Simulation summary

BeGeAsP in Cc / r²SCAN / nearest neighbours (Be–P): 2.17 Å / nearest neighbours (Be–As): 2.26 Å / nearest neighbours (Ge–P): 2.34 Å
Mn6SrO12 in C2/m / r2SCAN+U / nearest neighbours (Mn–O): 1.86 Å / nearest neighbours (Sr–O): 2.59 Å
Zn2Pd4ZrMg in P4/mmm / r²SCAN / nearest neighbours (Mg–Pd): 2.70 Å / nearest neighbours (Pd–Zn): 2.70 Å / nearest neighbours (Zr–Pd): 2.75 Å
Rh6Zn2B in Fm-3m / r²SCAN / nearest neighbours (Rh–B): 2.02 Å / nearest neighbours (Rh–Zn): 2.76 Å
Ti5B2As in I4/mcm / r²SCAN / nearest neighbours (B–B): 1.89 Å / nearest neighbours (Ti–B): 2.34 Å / nearest neighbours (Ti–As): 2.63 Å
SnCaSr in Pnma / r²SCAN / nearest neighbours (Ca–Sn): 3.19 Å / nearest neighbours (Sr–Sn): 3.47 Å
In2Mg3Sr in C2/m / r²SCAN / nearest neighbours (In–In): 2.77 Å / nearest neighbours (Mg–In): 2.86 Å / nearest neighbours (Sr–In): 3.52 Å
SnNa8Si6O18 in R-3m / r²SCAN / nearest neighbours (Si–O): 1.58 Å / nearest neighbours (Sn–O): 2.05 Å / nearest neighbours (Na–O): 2.25 Å
Ca2Mn2O7 in P-1 / r2SCAN+U / nearest neighbours (Mn–O): 1.65 Å / nearest neighbours (Ca–O): 2.29 Å
CsNiO2 in C2/m / r2SCAN+U / nearest neighbours (Ni–O): 1.78 Å / nearest neighbours (Cs–O): 2.97 Å
Ir12Ru3Cr in P4/mmm / r²SCAN / nearest neighbours (Cr–Ir): 2.70 Å / nearest neighbours (Ir–Ir): 2.70 Å / nearest neighbours (Ru–Ir): 2.70 Å
TmSrSi4N7 in P6_3mc / r²SCAN / nearest neighbours (Si–N): 1.70 Å / nearest neighbours (Tm–N): 2.27 Å / nearest neighbours (Sr–N): 2.93 Å
PtPd2Fe in P4/mmm / r²SCAN / nearest neighbours (Fe–Pt): 2.72 Å / nearest neighbours (Pd–Pd): 2.72 Å
Rb5CsO2 in Amm2 / r2SCAN+rVV10 / nearest neighbours (Rb–O): 2.71 Å / nearest neighbours (Cs–O): 2.78 Å
NiAg2TeO6 in P-1 / r2SCAN+U / nearest neighbours (Te–O): 1.89 Å / nearest neighbours (Ni–O): 1.99 Å / nearest neighbours (Ag–O): 2.17 Å
BaMg9Au2 in I41/amd / r²SCAN / nearest neighbours (Mg–Au): 2.85 Å / nearest neighbours (Mg–Mg): 2.97 Å / nearest neighbours (Ba–Mg): 3.77 Å